First-principles data

Task: estimate the Stillinger-Weber (force field) result for ordered CdS0.5Se0.5 in R3m, no. 160.
Answer: volume of the conventional unit cell (hexagonal axes, 12 atoms) 314.8 Å³

Q: What does DFT (r2SCAN) give for Ag2HgGeS2Te2 in Fmm2, no. 42?
A: The unit cell volume (Z = 4) is 885.9 Å³.

Q: What does DFT-PBEsol give for ZnCdV2O7 in C2, no. 5?
A: The cell volume V (22 atoms) is 284.8 Å³.

Task: estimate the PBEsol+D3(BJ) result for PbSnI6 in R3, no. 146.
Answer: unit cell volume (hexagonal axes, Z = 3) 892.2 Å³

Q: What does DFT (r2SCAN) give for ordered Sn0.25Si0.75S2 in P-4, no. 81?
A: The unit cell volume is 286.8 Å³ and the number of atoms in the cell is 12.

Task: estimate the DFT-PBEsol result for TiTaC in Imma.
Answer: unit cell volume (Z = 8) 316.8 Å³

Task: estimate the DFT (r2SCAN) result for MgReN2 in P63/mmc.
Answer: unit cell volume 77.84 Å³, number of atoms in the cell 8 and volume per atom 9.730 Å³

Task: estimate the hybrid DFT (HSE06) result for Ni2ZrTiO6 in R3, no. 146.
Answer: unit cell volume (hexagonal axes, 30 atoms) 320.3 Å³